- tetragonal AuCuI6Rb2 (I4/mmm): r²SCAN unit cell volume 801.1 Å³, number of formula units Z 2
- tetragonal AsIn2LiS2 (I-4m2): GGA-PBEsol unit cell volume 290.7 Å³, number of atoms in the cell 12